{"formula": "monoclinic indium trichloride", "sg": "No. 12", "xc": "r²SCAN+rVV10", "specific heat c_v at 298 K [J g⁻¹ K⁻¹]": 0.422}
{"formula": "Ga2TaNb2S6", "sg": "R32", "xc": "r²SCAN+rVV10", "shear modulus [GPa]": 29.1, "Young's modulus [GPa]": 70.0, "negative ratio of transverse to axial strain": 0.20, "ρ [g/cm^3]": 5.13, "bulk modulus (K) [GPa]": 26.8, "universal elastic anisotropy index": 4.9}